With PET-OMat-S (machine-learned potential), we obtain for rock-salt SrO a unit cell volume (8 atoms) of 140.9 Å³.
With DFT-PBEsol, we obtain for FeCo4Mn [P3m1] a cell volume (6 atoms) of 61.38 Å³.
With MACE-MPA-0 (machine-learned potential), we obtain for MoAl12 [Im-3] a cell volume of 427.3 Å³, a number of formula units Z of 2 and a volume per atom of 16.43 Å³.
With rVV10, we obtain for TlTeH [P-1, No. 2] a cell volume of 178.3 Å³ and a number of atoms in the cell of 6.
With DFT-PBE, we obtain for cubic GeSe a unit-cell volume (Z = 4) of 181.6 Å³.
With DFT-PBEsol, we obtain for HfPd₂Ge₂ [I4/mmm, No. 139] a unit-cell volume (10 atoms) of 164.7 Å³.
With DFT (LDA), we obtain for Sr2HfLaO6 [Fm-3m] a unit cell volume of 622.7 Å³ and a number of formula units Z of 4.
Calculations on AlTe [R-3m, No. 166] with r²SCAN+D3(BJ) yield a cell volume V (hexagonal axes, 12 atoms) of 375.9 Å³.